Simulation summary

r²SCAN+rVV10 run on GaAsSe (R-3m) finished: mass density = 4.96 g/cm^3, formation energy with respect to competing phases = 55 meV atom⁻¹, cohesion energy = 3.36 eV/atom
OFR2 run on tetragonal Al2 Ta1 Ti1 (P4/mmm, #123) finished: mass density = 7.34 g/cm^3, N(EF) = 0.57 per eV per atom
r2SCAN run on rhombohedral potassium niobium oxide (R-3, #148) finished: mass density = 3.93 g/cm^3, cohesion energy = 5.91 eV/atom; vs lab value: KNbO3 (distorted perovskite, Amm2): density = 4.62 g/cm³
r2SCAN run on hexagonal Ag1 Ga1 Hf1 (P-6m2, #187) finished: mass density = 11.05 g/cm^3, nearest-neighbor distance averaged over all atoms = 2.722 Å, cell parameter a = 4.468 Å, lattice constant c = 3.095 Å, avg. NN distance at the Ag site (3 neighbors) = 2.579 Å
r²SCAN+rVV10 run on a-Hf28.2Al6.2O65.6 (remark: a learned potential made the glass) finished: ρ = 8.685 g/cm^3, Young's modulus = 156.075 GPa, average number of nearest neighbors per cation = 6.142, average bond length = 2.073 Å, formation energy E_f = -3.652 eV/atom
r2SCAN run on SiTe (Cmc21) finished: mass density = 4.30 g/cm^3, formation energy with respect to competing phases = 75 meV atom⁻¹, cohesion energy = 3.50 eV/atom
r2SCAN run on monoclinic Ca1 Cd1 Hf2 O6 (P21/m, #11) finished: mass density = 8.00 g/cm^3, formation energy with respect to competing phases = 6 meV atom⁻¹, cohesion energy = 6.50 eV/atom
r2SCAN run on hexagonal hafnium diboride finished: mass density = 11.21 g/cm^3, cohesion energy = 7.32 eV/atom, N(EF) = 0.088 per eV per atom; vs lab value: density = 11.2 g/cm³ (AlB2 type, X-ray density), cohesive energy = 494 kcal/mol (derived from formation enthalpy at 298 K)
r²SCAN+rVV10 run on a-Zn20.6In16.8Sn5.6O57 (remark: a learned potential made the glass) finished: ρ = 6.42 g/cm^3
r2SCAN run on orthorhombic In1 Ni1 Sc1 (Pmma, #51) finished: mass density = 6.81 g/cm^3, formation energy with respect to competing phases = 1 meV atom⁻¹, cohesion energy = 4.21 eV/atom, N(EF) = 0.72 per eV per atom
PBEsol run on orthorhombic Hg1 Mg2 S2 Te1 (Imm2, #44) finished: mass density = 4.634 g/cm^3, nearest-neighbor distance averaged over all atoms = 2.523 Å, cell parameter a = 4.255 Å, b-axis length = 12.62 Å, lattice constant c = 5.885 Å, avg. NN distance at the Mg site (4 neighbors) = 2.544 Å
r²SCAN+rVV10 run on BiIrSe (P213) finished: mass density = 12.64 g/cm^3, formation energy with respect to competing phases = -79 meV atom⁻¹, cohesion energy = 4.61 eV/atom; vs lab value: density = 12.82 g/cm³ (pyrite type, 298 K, ordered, X-ray density)
r2SCAN run on Sr14Ni7O27 (P321) finished: mass density = 5.45 g/cm^3, formation energy with respect to competing phases = 17 meV atom⁻¹, cohesion energy = 5.05 eV/atom
r2SCAN run on hexagonal Ir1 Mg1 P1 (P-6m2, #187) finished: mass density = 8.187 g/cm^3, nearest-neighbor distance averaged over all atoms = 2.482 Å, cell parameter a = 3.891 Å, lattice constant c = 3.828 Å, avg. NN distance at the Ir site (3 neighbors) = 2.247 Å
r²SCAN+U+rVV10 run on monoclinic Bi2 Hf1 Ni1 O6 (P21/m, #11) finished: mass density = 9.76 g/cm^3, formation energy with respect to competing phases = 64 meV atom⁻¹
r2SCAN run on monoclinic Hg1 O8 Te1 V2 (P21/c, #14) finished: mass density = 4.97 g/cm^3, formation energy with respect to competing phases = 43 meV atom⁻¹, cohesion energy = 4.66 eV/atom
PBEsol run on monoclinic Cu1 V1 (P21/m, #11) finished: mass density = 7.83 g/cm^3, N(EF) = 0.98 per eV per atom
r²SCAN+rVV10 run on triclinic ZnCO3·5H2O (P-1, #2) finished: mass density = 2.32 g/cm^3, formation energy with respect to competing phases = 25 meV atom⁻¹, cohesion energy = 3.96 eV/atom
r2SCAN run on orthorhombic Al17 Ir19 Si25 (Imm2, #44) finished: mass density = 8.68 g/cm^3, cohesion energy = 5.78 eV/atom, N(EF) = 0.29 per eV per atom
PBEsol run on hexagonal Al4 Sc5 (P63/mcm, #193) finished: mass density = 3.09 g/cm^3, formation energy with respect to competing phases = 47 meV atom⁻¹, N(EF) = 1.01 per eV per atom
r2SCAN run on orthorhombic Ag1 Ba1 Sc1 Te3 (Cmcm, #63) finished: mass density = 6.01 g/cm^3, formation energy with respect to competing phases = 24 meV atom⁻¹, cohesion energy = 3.97 eV/atom
r2SCAN run on monoclinic Lu15 O48 Tc1 W8 (P2, #3) finished: mass density = 9.70 g/cm^3, cohesion energy = 6.94 eV/atom
r2SCAN run on rhombohedral Ce1 Sb2 Y1 (R-3m, #166) finished: mass density = 6.13 g/cm^3, formation energy with respect to competing phases = 2 meV atom⁻¹, cohesion energy = 4.70 eV/atom
r2SCAN run on cubic C4 Ta3 Ti1 (Pm-3m, #221) finished: mass density = 12.17 g/cm^3, formation energy with respect to competing phases = 1 meV atom⁻¹, cohesion energy = 8.19 eV/atom, N(EF) = 0.29 per eV per atom